- rhombohedral MnFeF$_6$ [R$\bar{3}$]: GGA-PBEsol (remark: not the ground state) D$_{calc}$ 3.408 g/cm^3, mean NN distance 1.881 Å, lattice parameter a 5.365 Å, cell parameter along the c axis 13.18 Å, average distance from the Fe site to its 6 nearest neighbors 1.934 Å
- rock-salt SrO: r2SCAN meta-GGA wavenumber of the most intense infrared band 214 cm^-1, IR intensity of the most intense mode 1259 km/mol, total integrated IR intensity 1259 km/mol, frequency of the highest polar LO mode 470 cm^-1; vs measured: zone-centre LO phonon = 487 cm⁻¹ (approximate, from high-frequency cut-off, second-order Raman)
- matlockite-type CaIF [P4/nmm]: r2SCAN+rVV10 E$_{form}$ -3.09 eV per atom
- triclinic CuTiF$_6$ [P$\bar{1}$]: r2SCAN meta-GGA Pugh's ratio B/G 0.95, longitudinal sound velocity 3.91 km s⁻¹, sound velocity v$_T$ (shear mode) 2.59 km s⁻¹, average sound velocity 2.83 km s⁻¹, θ$_D$ 362 K, glass limit of κ$_{lat}$ 0.93 W/mK
- orthorhombic CuSnAsS$_4$ [Imma]: r2SCAN meta-GGA m$_e$* (DOS) 0.36 mₑ, CB effective density of states at room temperature 5.4e+18 cm^-3, gap to the next-higher conduction band 0.00 eV, m$_h$* 0.89 mₑ, effective hole mass for density of states calculations 2.8 mₑ, effective density of states at the valence band edge at room temperature 1.2e+20 cm^-3
- monoclinic Ba$_2$Mg$_3$F$_{10}$ [C2/m], magnesium self-interstitial: r2SCAN with HSE06 band edges (remark: further charges may be stable) number of unpaired electrons (q = +2) 0.00, number of unpaired electrons (q = +1) 1, number of unpaired electrons (q = 0) 0.00
- bixbyite Y$_2$O$_3$, interstitial tantalum diffusion, q = +5: HSE06 hybrid DFT (remark: r2SCAN's barrier changed by -0.42 eV from the smaller supercell to the larger, so it may not be converged in the cell's size; In r2SCAN a form with the displaced host atom further from the guest, or the host further rearranged, lies up to 0.8 eV below the lowest compact form) migration barrier for 3D diffusion 1.71 eV
- amorphous silicon phosphorus yttrium oxide (Si$_{0.51}$P$_{0.26}$Y$_{0.23}$O$_{2.015}$): r2SCAN+rVV10 (remark: a learned potential made the glass) harmonic phonon specific heat at 100 K 0.243 J/g·K, harmonic phonon specific heat at 150 K 0.371 J/g·K, harmonic phonon specific heat at 200 K 0.475 J/g·K, harmonic phonon specific heat at 250 K 0.559 J/g·K, harmonic phonon specific heat at room temperature 0.628 J/g·K, harmonic phonon specific heat at 400 K 0.733 J/g·K
- hexagonal La$_3$CoGa$_3$Ge$_2$ [P$\bar{6}$2m]: r2SCAN meta-GGA absolute value of the nuclear quadrupole coupling constant of cobalt 49.1 MHz, position of the highest-frequency peak in the cobalt NQR spectrum 10.5 MHz, zz component of the Ga electric-field-gradient tensor in its principal axis system -8.66 ×10²¹ V/m², Ga-site field-gradient asymmetry parameter 0.13, absolute value of the nuclear quadrupole coupling constant of gallium 35.8 MHz, position of the highest-frequency peak in the gallium NQR spectrum 18.0 MHz
- Zr3Al3Si2 [P-62m]: r2SCAN meta-GGA atomic volume 17.8 Å3/atom
- cubic KSrHgSb [F$\bar{4}$3m]: r2SCAN+rVV10 energy separation between the two highest valence bands 0.53 eV
- orthorhombic Ca$_2$Nb$_2$O$_7$ [Cmc2$_1$]: r2SCAN meta-GGA (remark: signs depend on the cell's orientation) electronic part of the linear electro-optic coefficient r$_{33}$ -1.47 pm/V, electronic part of the linear electro-optic coefficient r$_{51}$ -0.95 pm/V, electronic part of the linear electro-optic coefficient r$_{13}$ -0.90 pm/V, electronic part of the linear electro-optic coefficient r$_{23}$ -0.25 pm/V, electronic part of the linear electro-optic coefficient r$_{42}$ -0.24 pm/V